Computed values

r²SCAN+rVV10 predicts that ZnSeO4 (zinc selenate) (Pnma) (window: 700 1400) has a Raman shift of the strongest line from 700 to 1400 cm⁻¹ of 872 cm-1, a Raman scattering efficiency of the strongest peak in the 700–1400 cm⁻¹ range of 424.6 10⁻⁹ per cm and steradian, a total Raman scattering efficiency in the 700–1400 cm⁻¹ range (excluding LO modes) of 750.7 10⁻⁹ per cm and steradian, an integrated intensity of the strongest Raman peak between 700 and 1400 cm⁻¹ relative to the whole spectrum of 40 % and a frequency of the highest optical mode at q = 0 neglecting LO–TO splitting of 921 cm-1.